We ran optB86b-vdW on Ca2As (calcium arsenide) (space group R-3m) and found that its cell volume V (hexagonal axes) is 315.1 Å³ and its number of atoms in the cell is 9. When Li2BaCaAs2 (space group P-3m1) is calculated with MACE-MPA-0 (machine-learned potential), the cell volume is 142.0 Å³ and the number of atoms in the cell is 6. We ran EAM (force field) on Co2Ni2Cu intermetallic (space group R-3m) and found that its volume of the unit cell (hexagonal axes) is 167.4 Å³ and its number of atoms in the cell is 15. When In2AlGaTe4 (space group P3m1) is calculated with r²SCAN+D3(BJ), the volume of the unit cell is 266.5 Å³ and the number of atoms in the cell is 8. We ran GFN1-xTB (tight binding) on bulk Janus 3R-MoSSe (remark: doubtful: it relaxed to a cell whose proportions differ from the given one's by over 8%) and found that its conventional cell volume (hexagonal axes) is 167.7 Å³ and its number of formula units Z is 3. When MgScNi intermetallic (space group P4/mmm) is calculated with DFT-r2SCAN, the unit cell volume is 105.9 Å³ and the number of atoms in the cell is 6. When PbGeO4 (space group I41/a) is calculated with DFT-r2SCAN, the unit cell volume is 271.2 Å³ and the number of atoms in the cell is 24. When Al2TeSe2 (space group Cc) is calculated with HSE06+D3, the volume of the unit cell is 508.6 Å³ and the number of formula units Z is 4. When RhCo5 intermetallic (space group P-62m) is calculated with DFT-r2SCAN, the unit cell volume (Z = 1) is 67.90 Å³. When SrNa2GeS4 (space group Fmm2) is calculated with HSEsol, the unit cell volume (32 atoms) is 705.3 Å³ and the volume per atom is 22.04 Å³. We ran r²SCAN+rVV10 on silver hexachlororhenate(IV) (space group R-3) and found that its cell volume (hexagonal axes, Z = 3) is 607.8 Å³. We ran PET-OMat-S (machine-learned potential) on Cu2AgIn intermetallic (space group F-43m) and found that its unit cell volume is 254.9 Å³, its number of atoms in the cell is 16 and its volume per atom is 15.93 Å³.